triclinic HgNbSe3 in P1 by r2SCAN+rVV10 (remark: the magnetic order is undecided) → total magnetic moment per formula unit 0.83 μB
triclinic (H2POF)(PF3) in P-1 by r2SCAN+rVV10 → magnetic moment per formula unit 0.00 μB
cubic Mn2FeGa by HSE06 (remark: another spin order may be lower) → magnetic moment 9.62 μB/formula unit
tetragonal Mg3ZnS4 in I-42m by r²SCAN → total magnetic moment 0.00 μB/formula unit
Na3ReH6 in Fm-3m by SCAN+rVV10 (remark: another spin order may be lower) → net moment 2.0 μB/formula unit
tetragonal Ba2Si2TeO8 in P4bm by r²SCAN → magnetic moment per formula unit 0.00 μB
B1 manganous oxide by PBEsol (remark: not the ground state) → magnetic moment 4.52 μB/formula unit
LaH2 in Pnma by PBE → magnetic moment 0.00 μB per formula unit